Within HSE06, a Ca–Hf defect pair (Ca_{Al}–Hf_{Al}) in corundum (Al2O3) is found to have a total magnetic moment in charge state +2 of 2 Bohr magnetons, a total magnetic moment in charge state +1 of 1 Bohr magnetons, a total magnetic moment in charge state 0 of 0 Bohr magnetons, a total magnetic moment in charge state -1 of 1 Bohr magnetons and a total magnetic moment in charge state -2 of 0 Bohr magnetons.
Within HSE06, a Ti–vacancy defect pair (Ti_{Si}–V_{Si}) in 4H-CSi (remark: Ti_Si–v_Si(-4) may not be converged; Ti_Si–v_Si can rearrange into a lower defect) is found to have a total magnetic moment in charge state -4 of 0 Bohr magnetons.
A Zr–Li defect pair (Zr_{Hf}–Li_{i}) in monoclinic HfO2 was studied in HSE06 (remark: some electrons of Zr_Hf–Li_i(-1) may be the host's own), where its total magnetic moment in charge state -1 equals 0 Bohr magnetons.
A P-on-Te substitution in sphalerite TeZn was studied in HSE06, where its total magnetic moment in charge state -1 equals 0 Bohr magnetons.
N on O's site next to Zr on La's site in hexagonal La2O3 (P-3m1) was studied in HSE06, where its total magnetic moment in charge state +3 equals 1 Bohr magnetons, its total magnetic moment in charge state 0 equals 0 Bohr magnetons and its total magnetic moment in charge state -2 equals 0 Bohr magnetons.
Within HSE06, Mg on Cu's site next to a vacancy of O in Cu2O (Pn-3m) (remark: Mg_Cu–v_O(+1) has rearranged away from the named sites) is found to have a total magnetic moment in charge state +1 of 0 Bohr magnetons.
An interstitial F atom in monoclinic O2Zr (P21/c) was studied in HSE06 (remark: F_i(+1) can rearrange into a lower defect; F_i can rearrange into a lower defect), where its total magnetic moment in charge state +1 equals 2 Bohr magnetons.
A B–vacancy defect pair (B_{Si}–V_{N}) in β-N4Si3 was studied in HSE06, where its total magnetic moment in charge state +2 equals 0 Bohr magnetons and its total magnetic moment in charge state 0 equals 0 Bohr magnetons.
A F–P defect pair (F_{O}–P_{Si}) in zircon-type O4SiZr was studied in HSE06, where its total magnetic moment in charge state +2 equals 0 Bohr magnetons and its total magnetic moment in charge state 0 equals 0 Bohr magnetons.
A C–Mo defect pair (C_{O}–Mo_{In}) in cubic In2O3 was studied in HSE06 (remark: the host may rearrange around C_O–Mo_In(+8); C_O–Mo_In(+8) may not be converged; a level of C_O–Mo_In may be missing), where its total magnetic moment in charge state +8 equals 1 Bohr magnetons.
P on Se's site next to Re on W's site in 2H-WSe2 (P63/mmc) was studied in HSE06, where its total magnetic moment in charge state 0 equals 0 Bohr magnetons.
A Mg–C defect pair (Mg_{C}–C_{i}) in C (Fd-3m) was studied in HSE06, where its total magnetic moment in charge state -1 equals 1 Bohr magnetons and its total magnetic moment in charge state -2 equals 0 Bohr magnetons.
A N–N defect pair (N_{Si}–N_{Si}) in diamond cubic Si was studied in HSE06, where its total magnetic moment in charge state 0 equals 0 Bohr magnetons.
A vacancy–H defect pair (V_{B}–H_{i}) in h-BN (P63/mmc) was studied in HSE06, where its total magnetic moment in charge state 0 equals 2 Bohr magnetons, its total magnetic moment in charge state -1 equals 1 Bohr magnetons and its total magnetic moment in charge state -2 equals 0 Bohr magnetons.
An Al–O defect pair (Al_{Ga}–O_{N}) in wurtzite GaN (P63mc) was studied in HSE06, where its total magnetic moment in charge state +1 equals 0 Bohr magnetons.
Within HSE06, a Cd–N defect pair (Cd_{In}–N_{P}) in zincblende InP is found to have a total magnetic moment in charge state -1 of 0 Bohr magnetons.